Simulation summary

Within LDA, half-Heusler TiNiGe (space group F-43m) is found to have a direction-averaged hole mass m_h (harmonic mean) of 0.884 m0, a G_Hill of 96.25 GPa, a modulus of elasticity (Hill average) of 244.0 GPa, a C11 of 286.8 GPa and a C12 of 118.7 GPa.

CdMn3Se4 (space group P3m1) (+2.4% biaxial strain in the (0001) plane, other dimensions held) was studied in PBE, where its maximum local spin moment equals 4.307 μB, its E(ε) − E(0) equals 10.28 meV atom⁻¹ and its ⟨σ_∥⟩ (tension positive) equals 2.494 GPa.

Within r²SCAN+U, tetragonal MnF4 (space group I4_1md) (element: Li) is found to have a mean binding energy of lithium in the interstices of 5.54 eV/atom, an average lithium insertion voltage of 5.54 V, a volume increase of the Li-filled structure relative to the unfilled host of 11.2 %, an inserted Li per f.u. of 0.5 and an E_hull of the Li-filled phase (that phase excluded from the hull) of 31 meV atom⁻¹.

Within the Bethe-Salpeter equation (on r²SCAN's bands), MgGeO3 ilmenite is found to have a BSE-calculated electron–hole binding energy of the lowest-lying spin-singlet exciton of 0.420 eV and an energy offset ΔE of the lowest optically bright exciton from the lowest singlet state of 0.000 meV.

Within PBE, D022 VAl3 (ε_biax = +3% in the (001) plane) (remark: doubtful) is found to have a N(E) within ~0.2 eV of E_F of 0.228 states/eV per atom.

orthorhombic La2SeS2 (space group Pnma) was studied in HSE06, where its formation energy equals -2.40 eV/atom.

trigonal LuZnPSe (space group P3m1) was studied in r²SCAN, where its formation energy equals -1.28 eV/atom.

Within r²SCAN, Na20Sr6P3 (space group P-3) (wavelength: 633, thickness: 10) is found to have a minimum plasma energy over polarizations of 1.01 eV, a second-highest principal plasma energy divided by the highest of 1, a photon-energy span of the optically clear window above the lowest-lying plasmon mode of 0.00 eV, a reflectivity R(λ = 633 nm) of 83 %, a −ε′/ε″ (633 nm) of 4.06 and a lightness in CIE L*a*b* colour space of 85.